W0.5Fe0.5 (Im-3m), chemically disordered alloy by DFT (r2SCAN) => E_f 0.19 eV atom⁻¹
SnP2 (Pa-3) by DFT (PBEsol) => E_f -0.03 eV atom⁻¹
ZrMg2Ba12As8Te4 (P2) by r²SCAN+rVV10 => E_f -1.51 eV atom⁻¹
Zn2W2Nb3Ta (I4mm) by optB88-vdW (remark: doubtful: it includes the strain energy of another functional's geometry) => E_f -0.01 eV atom⁻¹
InBiSe (Pnma) by r²SCAN+rVV10 => E_f -0.45 eV atom⁻¹
InAgSr (C2/m) by DFT (PBEsol) => E_f -0.39 eV atom⁻¹
Zr2GeSiO8 (C2/m) by BEEF-vdW => E_f -2.65 eV atom⁻¹
ScTaFe2 (Fm-3m) by DFT (r2SCAN) => E_f 0.01 eV atom⁻¹
Zr2Ti4N3S3 (C2/c) by DFT (r2SCAN) => E_f -1.75 eV atom⁻¹
Pu2TlRb3O9 (P-3m1) by DFT (r2SCAN) => E_f -2.15 eV atom⁻¹
BiAg4Mg5 (P4/mmm) by DFT (r2SCAN) => E_f -0.17 eV atom⁻¹
PdPtSr2 (Fm-3m) by OFR2 => E_f -0.60 eV atom⁻¹